First-principles data

ZrCuGeAs [P4/nmm] | r2SCAN+SOC (remark: The undoped crystal's own electrons and holes change the coefficient by 10 μV/K or more up to 10²¹ per cm³ at 300 K, up to 10²¹ at 600 K and up to 10²¹ at 900 K, and the second set's often at heavier doping and lower temperature too. Those values, of which some even have their sign reversed, hang on the overlap, and on giving electrons and holes the same relaxation time. r2SCAN can close a real gap) | intrinsic S at T = 900 K (DOS scattering model): 9 μV/K
PbSb₂Te₄ [#166] | r2SCAN+SOC (remark: The undoped crystal's own electrons and holes change the coefficient by 10 μV/K or more up to 10¹⁸ per cm³ at 300 K, up to 10¹⁹ at 600 K and up to 10²⁰ at 900 K, and the second set's often at heavier doping and lower temperature too. Those values hang on the gap, and on giving electrons and holes the same relaxation time. r2SCAN usually makes a gap too narrow. HSE06 gives these bands a gap of 0.12 eV) | intrinsic S at T = 300 K (DOS scattering model): -9 μV/K | intrinsic S at T = 600 K (DOS scattering model): -19 μV/K | intrinsic S at T = 900 K (DOS scattering model): -22 μV/K
Sr2Pd3P3 [Immm] | r2SCAN+SOC (remark: The undoped crystal's own electrons and holes change the coefficient by 10 μV/K or more up to 10²¹ per cm³ at 300 K, up to 10²¹ at 600 K and up to 10²¹ at 900 K, and the second set's often at heavier doping and lower temperature too. Those values, of which some even have their sign reversed, hang on the overlap, and on giving electrons and holes the same relaxation time. r2SCAN can close a real gap) | intrinsic S at T = 300 K (DOS scattering model): -16 μV/K | intrinsic S at T = 600 K (DOS scattering model): -30 μV/K | intrinsic S at T = 900 K (DOS scattering model): -36 μV/K
TaMnFeGe [F-43m] | r2SCAN+SOC (remark: The undoped crystal's own electrons and holes change the coefficient by 10 μV/K or more up to 10¹⁸ per cm³ at 600 K and up to 10¹⁹ at 900 K, and the second set's often at heavier doping and lower temperature too. Those values hang on the gap, and on giving electrons and holes the same relaxation time. HSE06 gives these bands a gap of 1.21 eV) | intrinsic S at T = 300 K (DOS scattering model): 193 μV/K | intrinsic S at T = 600 K (DOS scattering model): 281 μV/K | intrinsic S at T = 900 K (DOS scattering model): 246 μV/K
MgHgS₂ [#160] | HSE06+SOC | intrinsic S at T = 900 K (DOS scattering model): -917 μV/K
ScRhSi₂ [#62] | HSE06+SOC | intrinsic S at T = 300 K (DOS scattering model): -6 μV/K | intrinsic S at T = 600 K (DOS scattering model): 3 μV/K | intrinsic S at T = 900 K (DOS scattering model): 8 μV/K
CaRhIn₄ [#51] | r2SCAN+SOC (remark: The undoped crystal's own electrons and holes change the coefficient by 10 μV/K or more up to 10²¹ per cm³ at 300 K, up to 10²¹ at 600 K and up to 10²¹ at 900 K, and the second set's often at heavier doping and lower temperature too. Those values, of which some even have their sign reversed, hang on the overlap, and on giving electrons and holes the same relaxation time. HSE06 gives these bands no gap) | intrinsic S at T = 300 K (DOS scattering model): -9 μV/K | intrinsic S at T = 600 K (DOS scattering model): -17 μV/K | intrinsic S at T = 900 K (DOS scattering model): -23 μV/K
clinosafflorite (CoAs₂) | HSE06+SOC | intrinsic S at T = 300 K (DOS scattering model): 221 μV/K | intrinsic S at T = 600 K (DOS scattering model): 183 μV/K | intrinsic S at T = 900 K (DOS scattering model): 136 μV/K
Ag₃Bi₃TiS₈ [#166] | HSE06+SOC | intrinsic S at T = 600 K (DOS scattering model): 620 μV/K | intrinsic S at T = 900 K (DOS scattering model): 472 μV/K
CaC₆ [#166] | HSE06+SOC | intrinsic S at T = 300 K (DOS scattering model): -2 μV/K | intrinsic S at T = 600 K (DOS scattering model): -5 μV/K | intrinsic S at T = 900 K (DOS scattering model): -7 μV/K
Cd₃BeTe₄ [#215] | r2SCAN+SOC | intrinsic S at T = 900 K (DOS scattering model): -822 μV/K
CaAg₂Te₂ [#164] | r2SCAN+SOC | intrinsic S at T = 900 K (DOS scattering model): -690 μV/K
antiperovskite Y₃InC | HSE06+SOC | intrinsic S at T = 300 K (DOS scattering model): 21 μV/K | intrinsic S at T = 600 K (DOS scattering model): 19 μV/K | intrinsic S at T = 900 K (DOS scattering model): 9 μV/K
Tl₂CdSnTe₄ [#121] | HSE06+SOC | intrinsic S at T = 600 K (DOS scattering model): 151 μV/K | intrinsic S at T = 900 K (DOS scattering model): 136 μV/K
Y₄Te₃Se₄ [#12] | r2SCAN+SOC | intrinsic S at T = 900 K (DOS scattering model): -530 μV/K
CdGa₄As₄S [#160] | r2SCAN+SOC (remark: The undoped crystal's own electrons and holes change the coefficient by 10 μV/K or more up to 10¹⁸ per cm³ at 900 K, and the second set's often at heavier doping and lower temperature too. Those values hang on the gap, and on giving electrons and holes the same relaxation time. r2SCAN usually makes a gap too narrow. HSE06 gives these bands a gap of 1.17 eV) | intrinsic S at T = 600 K (DOS scattering model): -643 μV/K | intrinsic S at T = 900 K (DOS scattering model): -424 μV/K
Ag₉GaS₆ [#1] | r2SCAN+SOC (remark: The undoped crystal's own electrons and holes change the coefficient by 10 μV/K or more up to 10¹⁹ per cm³ at 600 K and up to 10²⁰ at 900 K, and the second set's often at heavier doping and lower temperature too. Those values, of which some even have their sign reversed, hang on the gap, and on giving electrons and holes the same relaxation time. r2SCAN usually makes a gap too narrow. HSE06 gives these bands a gap of 0.89 eV) | intrinsic S at T = 300 K (DOS scattering model): -573 μV/K | intrinsic S at T = 600 K (DOS scattering model): -265 μV/K | intrinsic S at T = 900 K (DOS scattering model): -168 μV/K
Ag2AuAlF6 [C2/m] | r2SCAN+SOC | intrinsic S at T = 900 K (DOS scattering model): -991 μV/K
Ca₅Ga₂As₆ [#55] | r2SCAN+SOC (remark: The undoped crystal's own electrons and holes change the coefficient by 10 μV/K or more up to 10¹⁹ per cm³ at 600 K and up to 10²⁰ at 900 K, and the second set's often at heavier doping and lower temperature too. Those values, of which some even have their sign reversed, hang on the gap, and on giving electrons and holes the same relaxation time. r2SCAN usually makes a gap too narrow. HSE06 gives these bands a gap of 0.69 eV) | intrinsic S at T = 300 K (DOS scattering model): -487 μV/K | intrinsic S at T = 600 K (DOS scattering model): -226 μV/K | intrinsic S at T = 900 K (DOS scattering model): -128 μV/K
WN₂ [#227] | HSE06+SOC | intrinsic S at T = 900 K (DOS scattering model): -710 μV/K
RbSc5Te8 [C2/m] | r2SCAN+SOC (remark: The undoped crystal's own electrons and holes change the coefficient by 10 μV/K or more up to 10¹⁹ per cm³ at 600 K and up to 10¹⁹ at 900 K, and the second set's often at heavier doping and lower temperature too. Those values hang on the gap, and on giving electrons and holes the same relaxation time. r2SCAN usually makes a gap too narrow. HSE06 gives these bands a gap of 0.71 eV) | intrinsic S at T = 300 K (DOS scattering model): 594 μV/K | intrinsic S at T = 600 K (DOS scattering model): 300 μV/K | intrinsic S at T = 900 K (DOS scattering model): 207 μV/K
BaLaCuTeSe₂ [#63] | r2SCAN+SOC (remark: The undoped crystal's own electrons and holes change the coefficient by 10 μV/K or more up to 10¹⁸ per cm³ at 900 K, and the second set's often at heavier doping and lower temperature too. Those values hang on the gap, and on giving electrons and holes the same relaxation time. r2SCAN usually makes a gap too narrow. HSE06 gives these bands a gap of 1.56 eV) | intrinsic S at T = 600 K (DOS scattering model): -517 μV/K | intrinsic S at T = 900 K (DOS scattering model): -482 μV/K
Ba7Pd(BO3)6 [R-3] | r2SCAN+SOC (remark: The holes are so heavy that they may hop rather than move in bands, which the calculation assumes) | intrinsic S at T = 900 K (DOS scattering model): 1134 μV/K
CaMg₂Bi₂ [#164] | HSE06+SOC | intrinsic S at T = 300 K (DOS scattering model): 302 μV/K | intrinsic S at T = 600 K (DOS scattering model): 250 μV/K | intrinsic S at T = 900 K (DOS scattering model): 190 μV/K